Simulation summary

When tetragonal LaAlO3 (lanthanum aluminum oxide) (I4/mcm, #140) is calculated with SevenNet-0+D3(BJ) (machine-learned potential), the unit-cell volume (Z = 4) is 217.6 Å³.
We ran GGA-PBEsol on trigonal PbGe3C2 (P3m1, #156) and found that its unit cell volume (6 atoms) is 106.1 Å³.